DFT results

PtAuZn2 [I4/mmm] was studied in r²SCAN, where its Pt 5d partial density of states at the Fermi level per eV per Pt atom equals 0.31, its Au 5d partial density of states at the Fermi level per eV per Au atom equals 0.14 and its Zn 3d partial density of states at the Fermi level per eV per Zn atom equals 0.005.
CoFeB metallic glass (atomic ratio Co:Fe:B = 75:10:15) was studied in r²SCAN (remark: a learned potential made the glass), where its harmonic specific heat at 500 K equals 0.461 kJ/(kg K) and its harmonic specific heat at 600 K equals 0.468 kJ/(kg K).
Within rVV10, SnClI [Pnma] (remark: without LO-TO splitting) is found to have a highest-frequency Γ mode without LO–TO splitting of 195 cm-1.
Within r2SCAN+rVV10, Sn-119 Moessbauer spectrometry of SnNa2Se3 [P21/c] is found to have an isomeric shift of Sn referred to CaSnO3 or SnO2 of 1.55 mm/s, a nuclear quadrupole splitting of Sn of -1.09 mm/s, an EFG V_zz (Sn) of 11.7 ×10²¹ V/m² and an electric field gradient asymmetry η at the tin nucleus of 0.88.
Within r²SCAN, Ca3SiO5 [P63mc] is found to have a B/G of 1.88, a longitudinal sound velocity v_L of 7.62 km s⁻¹, a shear sound velocity of 4.25 km s⁻¹, a v_m of 4.73 km s⁻¹, a Debye temp. of 590 K and a glass limit of κ_lat of 1.6 W/m-K.
Pt3Rh [I4/mmm] (double counting: fixed, kelvin: 600) was studied in r2SCAN+DMFT at 600 K with a fixed double counting, paramagnetic, where its paramagnetic DMFT band gap equals 0.0 eV and its m*/m_band (DMFT) equals 1.10.
PdMn2 [Cmmm] was studied in r²SCAN, where its heat of formation equals -0.3 eV per atom.
Within Boltzmann equation in r2SCAN, Sn2Ca6NF [Fm-3m] (temperature: 300, grain: 20) is found to have an average lattice thermal conductivity at 300 K from the Boltzmann transport equation with r2SCAN of 3.48 W/m-K, a lattice thermal conductivity along the least conductive direction at 300 K (BTE, r2SCAN) of 3.48 W/m-K, a ratio of κ_L in the most conductive direction to that in the least conductive at 300 K (Boltzmann transport, r²SCAN) of 1.00, a mean relative phonon linewidth at 300 K (BTE, r2SCAN) of 2.47 %, an off-diagonal fraction κ_OD/κ_L at 300 K (BTE, r2SCAN) of 8.43 % and a κ_l,avg at T = 300 K and grain size d = 20 nm from r²SCAN Boltzmann transport calculations of 1.96 W/m-K.
Within PET-OMAD-S+D3(BJ) (machine-learned potential), a 2D sheet of PtZrSSe3 [Pm] (layer count 1) is found to have an energy of cleavage of 0.8 J/m².
Sn2Te5 [C2/m] was studied in r²SCAN, where its Debye velocity v_D equals 1.35 km s⁻¹, its maximum speed of sound in any direction equals 2.98 km s⁻¹, its slowest speed of sound in any crystal direction equals 0.91 km s⁻¹, its acoustic impedance Z (polycrystal) equals 12.4 MRayl and its κ_min (Cahill, 300 K) equals 0.24 W/m-K.
a-Mo3B2 was studied in r²SCAN (remark: a learned potential made the glass; this method failed its lab check), where its κ_tot at 600 K equals 10.7 W/m-K.
Within r²SCAN, Cu2PdSr [Pmmn] is found to have an unscreened Drude plasma frequency ħω_p of 4.38 eV, a lowest unscreened intraband plasma energy over electric-field directions of 2.84 eV, a lowest volume plasmon energy E_p of 6.84 eV, a plasmonic quality factor −ε_1/ε_2 at 633 nm of 0.38, a solar absorptivity of the opaque material of 40 % and a daylight transmission at 10 nm thickness of 40 %.
Ni2CoTa [I4/mmm] was studied in SevenNet-l3i5 (machine-learned potential), where its G_Hill equals 51.39 GPa, its aggregate Young's modulus Y (VRH) equals 142.0 GPa, its total energy with respect to the Amm2 structure equals 35.32 meV/atom and its Poisson's ratio ν_H in the Hill approximation equals 0.382.
NiWHf2 [P4/mmm] was studied in r²SCAN, where its DOS near E_F (about ±0.2 eV) equals 0.796 states/eV per atom and its mean carrier speed at the Fermi energy equals 4.256 10⁵ m/s.
Within r²SCAN, GaB3N3As [P3m1] is found to have a Debye temperature derived from elastic moduli of 735.5 K.
MnCeAsO [P4/nmm] (300 K) was studied in r²SCAN, where its median velocity of phonons carrying heat along the worst-conducting direction equals 1.6 km s⁻¹ and its median lifetime of heat-carrying phonons along the direction of lowest thermal conductivity equals 56 ps.
Within the study of a defect (r2SCAN+rVV10, against HSE06's band edges), the Mg_Bi defect in BiSb7Te12 [C2/m] is found to have a formation energy of the defect with the Fermi level at mid-gap, under growth conditions that favour it of -0.23 eV.
Within PBEsol, with HSE06's band energies, stannite GaZn2CuS4 is found to have a share of electron resistivity from LA and TA phonon scattering (nearest 5%) of 0.00 %, a momentum relaxation time τ_m of electrons of 69 fs, an electron mobility along the highest-mobility axis (full matrix elements) of 570 cm² V⁻¹ s⁻¹, an absolute value of the Seebeck coefficient S at n = 10¹⁸ cm⁻³ (n-type, same model) of 250 μV/K, a HSE06 electron DOS effective mass of 0.20 m0 and a μ_e ⊥ c (tetragonal, trigonal or hexagonal) of 570 cm² V⁻¹ s⁻¹.
Fm-3m KBr(100) on I41/amd CaCrO4(110), fit 3 was studied in r2SCAN+rVV10 with HSE06 band edges, where its VBO (KBr − CaCrO4) equals 1.44 eV and its CBO (KBr − CaCrO4) equals 3.39 eV.
AgCu4As3O12 [C2/c] (300 K) was studied in r²SCAN, where its lattice component of thermal conductivity (κ_l) equals 1.7 W/m-K, its isotopically pure lattice thermal conductivity equals 1.7 W/m-K, its κ_lat (grain size 100 nm) equals 1.5 W/m-K, its lattice thermal diffusivity α_L equals 0.66 mm²/s, its heat capacity at constant volume (C_v) equals 2.58 MJ/(m³ K) and its anharmonic phonon linewidth as a percentage of phonon frequency (weighted by heat capacity) equals 3.8.
HfNa2TeO6 [R-3] was studied in r²SCAN, where its heat of formation equals -2.3 eV per atom.
GaAuPt6 [P4/mmm] was studied in r²SCAN, where its absorptive part ε_2 of the interband dielectric function averaged from 800 to 2500 nm equals 46.
Within r²SCAN, Nb2GaC MAX phase [P63/mmc] (at 600 K) is found to have a cubic-to-harmonic force ratio in percent at classical thermal displacements of 18, a percent of heat-carrying phonon scattering due to four-phonon processes of 9 and a coherence contribution to lattice thermal conductivity in percent of 2.
Within G₀W₀@r2SCAN, Ti6Al2O [P-3m1] (start: r²SCAN) is found to have a G0W0 quasiparticle lifetime of electrons 2 eV above the Fermi level of 3.8 fs, a hot-electron inelastic mean free path at 2 eV calculated with G0W0 of 0.6 nm, a G0W0 hole lifetime at 2 eV of 3.1 fs, an inelastic scattering length of holes at 2 eV in the G0W0 approximation of 0.6 nm and a hot-electron inelastic mean free path at 5 eV calculated with G0W0 of 0.3 nm.
Valence-band holes in ordered Mg0.5Zn0.5Se0.5S0.5 [P3m1] was studied in HSE06+SOC, where its largest ratio of power factor to scattering time at 300 K with a thermopower of at least 100 μV/K in magnitude equals 5.2 ×10¹⁰ W/(m K² s).
TaPtMgO6 [P42nm] was studied in r²SCAN, where its ρ equals 8.21 g cm⁻³.
Valence-band holes in Bi2CaSe4 [R-3m] was studied in r2SCAN+SOC (remark: The undoped crystal's own electrons and holes change the coefficient by 10 μV/K or more up to 10¹⁸ per cm³ at 600 K and up to 10¹⁹ at 900 K, and the second set's often at heavier doping and lower temperature too. Those values, of which some even have their sign reversed, hang on the gap, and on giving electrons and holes the same relaxation time. r2SCAN usually makes a gap too narrow. HSE06 gives these bands a gap of 0.58 eV), where its Seebeck coefficient at 300 K and a carrier concentration of 1e+18 cm⁻³ equals 380 μV/K, its Seebeck coefficient at 300 K and a carrier concentration of 1e+19 cm⁻³ equals 201 μV/K and its Seebeck coefficient at 300 K and a carrier concentration of 1e+20 cm⁻³ equals 85 μV/K.
K2RhPu3O12 [P1] was studied in r2SCAN+U, where its mean atomic volume equals 17 A^3/atom.
Within HSE06, Ba3Sn2(BO3)3Br [C2221] is found to have a theoretical minimum direct band gap of 3.59 eV.
Within LDA, Cs2ZnF5 [P4/mmm] (+2% biaxial strain in the (001) plane, other dimensions held) is found to have a strain energy of 2.564 meV/atom and a half-trace of the in-plane stress tensor (compression negative) of 1.105 GPa.
Bi2Ba2O5 [P21/c] was studied in r²SCAN, where its Ba 5p orbital occupancy per atom equals 5.9, its band center ε_5p − E_VBM of occupied Ba states equals -11.26 eV, its Bi 6s orbital occupancy per atom equals 1.6, its band center ε_6s − E_VBM of occupied Bi states equals -8.44 eV, its Bi 6p orbital occupancy per atom equals 1.6 and its band center ε_6p − E_VBM of occupied Bi states equals -3.26 eV.
Zn4TaTi [F-43m] was studied in r²SCAN, where its bulk modulus equals 142 GPa.